DFT results

With r²SCAN shifted to the HSE06 gap, we obtain for AgBiCl<sub>2</sub>S (Cmcm, #63) a n (E ∥ a, λ = 589 nm) of 2.76, an index of refraction along b at a wavelength of 589 nm of 2.63 and a n (E ∥ c, λ = 589 nm) of 2.62.
With r²SCAN+rVV10, we obtain for Li<sub>2</sub>TlAlSe<sub>4</sub> (lithium thallium aluminum selenide) (I-4, #82) a calculated smallest valence-to-conduction band separation at the same k-point of 1.92 eV and a calculated band gap including spin-orbit coupling of 1.81 eV.